Calculated properties

Formula & Symmetry & Functional & Result \\
\hline
Pb & Fm-3m & GGA-PBEsol & conventional cell volume 120.2 Å³; number of atoms in the cell 4 \\
orthorhombic Pd$_{4}$FeNb & Pmmm & r²SCAN & volume of the unit cell (6 atoms) 89.58 Å³ \\
tetragonal AgSe & I4/m & r²SCAN & cell volume (16 atoms) 397.5 Å³ \\
tetragonal BiOI & P4/nmm & revPBE+D3 & unit cell volume (6 atoms) 143.2 Å³; volume per atom 23.87 Å³ \\
monoclinic O$_8$Si$_3$Sn & P2 & SevenNet-l3i5 (machine-learned potential) & unit cell volume 107.1 Å³; number of formula units Z 1 \\
tetragonal Ag$_3$CuSc$_2$ & P4mm & r²SCAN & cell volume 105.9 Å³; number of atoms in the cell 6 \\
monoclinic Be$_2$Cd$_5$STe$_6$ & Cm & PET-OMat-S+D3(BJ) (machine-learned potential) & conventional cell volume (Z = 2) 810.9 Å³; volume per atom 28.96 Å³ \\
tetragonal Ag$_2$BaO$_2$ & I4$_1$/amd & HSE06 & unit-cell volume (Z = 4) 376.9 Å³; volume per atom 18.84 Å³ \\